Computed values

Q: What does PBEsol give for Heusler Co₂MnSb (Fm3̄m) (remark: without LO-TO splitting)?
A: The ω_max(Γ) is 240 1/cm.

Q: What does r²SCAN give for Sr2InGa2 (C2/m)?
A: The stiffness matrix element C11 is 69.9 GPa, the stiffness matrix element C12 is 28.4 GPa, the stiffness matrix element C13 is 18.6 GPa, the stiffness matrix element C22 is 68.7 GPa, the stiffness matrix element C23 is 25.3 GPa and the stiffness matrix element C33 is 70.2 GPa.

Task: estimate the r²SCAN result for Rh₅Sn₂Ge (Pbam).
Answer: hyperbolic spectral bandwidth Δ(ħω) 0.00 eV and average imaginary part of the interband relative permittivity (800–2500 nm) 41

Task: estimate the PBEsol result for BaCa₂Mg (P4mm).
Answer: calculated bandgap 0.00 eV

Task: estimate the r2SCAN+rVV10 result for KAgIBr6 (P1).
Answer: closest Ag–Br contact distance 2.53 Å, closest I–Br contact distance 2.69 Å and closest K–Br contact distance 3.18 Å

Q: What does r2SCAN+U give for Y2NiCoO6 (P21/c)?
A: The hull distance is 0.0 meV per atom and the crystal density is 6.09 g/cm³.

Q: What does r²SCAN give for ScNi4Pd (F-43m)?
A: The shear modulus is 84.5 GPa, the elastic modulus is 219 GPa, the Poisson ratio is 0.30, the crystal density is 8.45 g/cm³, the bulk modulus under hydrostatic loading is 179 GPa and the A^U is 0.03.

Task: estimate the r²SCAN result for Na₄U₃NpN₈ (R3̄m).
Answer: electron band mass 22.00 m0